Task: estimate the r2SCAN result for ScNiGe (#62).
Answer: rms displacement at 298 K (Ge, a) 0.081 Å, rms displacement at 298 K (Ge, b) 0.066 Å and rms displacement at 298 K (Ge, c) 0.072 Å

Task: estimate the the study of a defect (r2SCAN+rVV10, along one configuration coordinate) result for Tl_{Zn} in CdZn₂Se₃ (#9).
Answer: width of the defect's emission band at half its height, at 300 K 0.37 eV and defect's Huang-Rhys factor 25.5

Q: What does r2SCAN give for ordered Na₁.₅Li₀.₅PbO₃ (#12) (at 300 K)?
A: The frequency below which heat is carried (50%) is 48 cm-1 and the frequency below which heat is carried (90%) is 154 cm-1.

Q: What does r2SCAN+rVV10 give for P4/mmm TaRu(101) on I4/mmm Ba2ZrO4(001)?
A: The shortest distance across is 1.97 Å and the interface dipole is 4.32 eV.

Task: estimate the r2SCAN result for ZrGe (zirconium monogermanide) (#63) (spin-orbit: if heavy).
Answer: resistivity at 300 K of a square wire 8 nm wide in r2SCAN, with any correction for spin-orbit coupling 44.6 μΩ cm

Q: What does r2SCAN give for Ni₃Pd₂Ga₈ (#65)?
A: The volume is 15 Å³ per atom.

Task: estimate the PBEsol+DMFT result for Co₂TiCu₂ (#166).
Answer: calculated band gap 0.0 eV

Q: What does r2SCAN give for YIr₂Ge₂ (#129)?
A: The reflectance (450 nm) is 43 %, the reflectance (550 nm) is 50 %, the reflectance (633 nm) is 53 % and the reflectance (650 nm) is 55 %.

Task: estimate the r2SCAN+rVV10 with HSE06 band edges result for monolayer GeSe on VS2 (remark: this method failed a lab check: a barrier's change between two contacts, against spectra).
Answer: electron barrier 1.75 eV and hole barrier 0.123 eV

Q: What does r2SCAN give for Mn3Pd5 (Cmmm)?
A: The volume is 15 Å³ per atom.

Q: What does r2SCAN+U give for CeUBr₂Cl₄ (#6)?
A: The sizes of spin moments (with spin-orbit coupling, Ce) is 0.98 μB and the sizes of spin moments (with spin-orbit coupling, U) is 2.66 μB.

Q: What does r2SCANh give for Cu₁₅AuB₁₆S₃₂ (#81)?
A: The volume is 14 Å³ per atom.

Q: What does r2SCAN shifted to the HSE06 gap give for CaSO3 (P21/m)?
A: The refractive index at 589 nm (at 19° from c) is 1.73, the refractive index at 589 nm (along b) is 1.83 and the refractive index at 589 nm (at 35° from a) is 1.85.

Q: What does r2SCAN give for CaPt₂Zn₃ (#63)?
A: The field gradient Vzz (Ca) is -3.41 ×10²¹ V/m², the field gradient's asymmetry (Ca) is 0.15, the quadrupole coupling size (Ca) is 3.37 MHz and the highest NQR line (Ca) is 0.720 MHz.

Q: What does r2SCAN give for MoN₂ (molybdenum dinitride) (#227)?
A: The density is 2.706 g/cm³, the mean distance to the nearest neighbour is 1.835 Å, the lattice constant a is 8.474 Å and the mean distance from the Mo site to its 4 nearest neighbours is 1.835 Å.

Q: What does r2SCAN give for the (010) face of Sr₃PdIrO₆ (#15) (terminated by Sr₂O₂ over Sr)?
A: The tensile surface stress averaged over directions is 2.0 N/m.

Task: estimate the r2SCAN result for Hf4Ga2CN (P-3m1).
Answer: states at the Fermi level 0.33 per eV per atom

Q: What does r2SCAN give for Rb₂Li₂GeO₄ (#12) (remark: without LO-TO splitting)?
A: The top optical phonon is 736 cm⁻¹.

Q: What does r2SCAN give for U₂RhC₂ (#139)?
A: The absorption of a small sphere in water (400 to 700 nm) is 12 μm²/μm³ and the absorption of a small sphere in water (700 to 1350 nm) is 4.7 μm²/μm³.

Task: estimate the r2SCAN result for ZrFe₂Zn₂₀ (#227).
Answer: density of states within about 0.4 eV of the Fermi level 0.294 states/eV per atom, shear modulus (Hill average) 68.63 GPa, Young's modulus (Hill average) 171.7 GPa, elastic constant C11 199.9 GPa, elastic constant C12 72.44 GPa and elastic constant C44 72.12 GPa

In the lab, Be2SiO4 (R-3) shows a formation enthalpy of -2117 kJ/mol, or -3.134 eV/atom (298 K).
Task: estimate the r2SCAN result for Be2SiO4 (R-3).
Answer: energy of formation -3.0 eV per atom

Task: estimate the r2SCAN result for ScTiNiCu (#216).
Answer: wavelength (dip in reflectance) 550 nm and reflectance (dip in reflectance) 33 %

Q: What does r2SCAN+rVV10 give for C14H14BrNO (P-1)?
A: The field gradient Vzz (O) is -14.8 ×10²¹ V/m², the field gradient's asymmetry (O) is 0.79, the quadrupole coupling size (O) is 9.14 MHz, the highest NQR line (O) is 2.50 MHz, the field gradient Vzz (N) is -2.22 ×10²¹ V/m² and the field gradient's asymmetry (N) is 0.28.

Q: What does r2SCAN give for CsBa(O₂)₂ (#141)?
A: The magnetisation is 0.096 T and the spin polarisation at Fermi level is -100 %.

Task: estimate the r2SCAN result for ZrTi₄N₆ (#63).
Answer: states at the Fermi level 0.35 per eV per atom

Task: estimate the r2SCAN result for Ba₂CuSi₂O₇ (#113).
Answer: isochoric specific heat at 298 K 0.430 J/(g K)

Task: estimate the r2SCAN+rVV10 shifted to the HSE06 gap result for BaAgAs (#109).
Answer: calculated onset above band gap 0.17 eV, onset of direct absorption at 10 per μm 1.73 eV, direct absorption at 589 nm 25 per μm and efficiency of an ideal solar cell 0.5 μm thick by direct absorption 15.0 %

Task: estimate the WC result for Al₂SnTe (#122).
Answer: volume 30 Å³ per atom

Task: estimate the r2SCAN+rVV10 result for P43212 SiO2(001) on P2/c ScNbO4(110).
Answer: shortest distance across 1.61 Å

Q: What does r2SCAN+rVV10 give for amorphous In₀.₃₆Al₀.₂₇Si₀.₂₃Sn₀.₁₄O₁.₆₉ (remark: a learned potential made the glass)?
A: The density is 4.731 g/cm³, the Young's modulus is 96.815 GPa, the mean coordination of the cations is 4.907, the mean bond length is 1.947 Å and the formation energy is -2.409 eV/atom.

Q: What does TASK give for Sc₃GaO₆ (#148)?
A: The calculated excess of the least direct gap over the band gap in TASK is 0.08 eV.

Task: estimate the r2SCAN result for In₃Ga₂AlAs₆ (#25).
Answer: lowest optical phonon at the zone centre (negative if imaginary) 43.75 cm⁻¹, mean lattice thermal conductivity at 300 K 15.91 W/(m K) and mean lattice thermal conductivity at 300 K with a single isotope of each element 15.98 W/(m K)